Y₂CaO₄ [No. 63] by r²SCAN => optical permittivity ε_opt 3.84, ionic part of the relative permittivity 22.8, refractive index 1.96, linear birefringence 0.087, sub-bandgap reflectance 0.105, electronic polarizability volume 11.5 Å³ per formula unit
GaInBr₄ [No. 13] by r2SCAN and r2SCAN+rVV10 => optical permittivity ε_opt 3.80, refractive index 1.95, linear birefringence 0.025, sub-bandgap reflectance 0.103, electronic polarizability volume 22.9 Å³ per formula unit, maximum polar-mode LO frequency ωLO 290 cm-1
AlInSb₂ [No. 115] by HSE => optical permittivity ε_opt 11.4, refractive index 3.38, linear birefringence 0.003, sub-bandgap reflectance 0.296, electronic polarizability volume 23.6 Å³ per formula unit
Rb4PbBr6 [R-3c] by r2SCAN and r2SCAN+rVV10 => optical permittivity ε_opt 2.99, ionic part of the relative permittivity 4.20, refractive index 1.73, linear birefringence 0.005, sub-bandgap reflectance 0.072, electronic polarizability volume 39.2 Å³ per formula unit
TaCu₃TeSe₂S [No. 8] by HSE => optical permittivity ε_opt 6.22, refractive index 2.49, linear birefringence 0.081, sub-bandgap reflectance 0.183, electronic polarizability volume 28.1 Å³ per formula unit
Mo₃Gd₂O₁₂ [No. 15] by HSE => optical permittivity ε_opt 3.88, refractive index 1.97, linear birefringence 0.049, sub-bandgap reflectance 0.107, electronic polarizability volume 27.3 Å³ per formula unit [lab value: Mo3Gd2O12 (phase not stated): refractive index 1.8385 (at 632.8 nm, least principal value)]
Hf₂TeS₆ [No. 12] by HSE => optical permittivity ε_opt 8.46, refractive index 2.91, linear birefringence 1.111, sub-bandgap reflectance 0.239, electronic polarizability volume 36.2 Å³ per formula unit
calcite-type CoCO₃ by HSE => optical permittivity ε_opt 3.28, refractive index 1.81, linear birefringence 0.225, sub-bandgap reflectance 0.083, electronic polarizability volume 4.83 Å³ per formula unit [lab value: refractive index 1.855 (sphaerocobaltite, at 589 nm, greatest principal value), size of the birefringence 0.254 (sphaerocobaltite)]
HgLuCsTe₃ [No. 63] by HSEsol => optical permittivity ε_opt 6.58, lowest optical phonon frequency at Γ 29 cm-1, highest Γ-point phonon frequency including LO–TO splitting 162 cm-1
HfIn₂MnO₆ [No. 146] by HSE => optical permittivity ε_opt 4.10, refractive index 2.02, linear birefringence 0.060, sub-bandgap reflectance 0.115, electronic polarizability volume 15.2 Å³ per formula unit
RuTiCaO₆ [No. 147] by HSE => optical permittivity ε_opt 7.30, refractive index 2.70, linear birefringence 0.995, sub-bandgap reflectance 0.211, electronic polarizability volume 18.2 Å³ per formula unit
BiMgO2F [P4mm] by HSE => optical permittivity ε_opt 3.64, refractive index 1.91, linear birefringence 0.270, sub-bandgap reflectance 0.098, electronic polarizability volume 7.95 Å³ per formula unit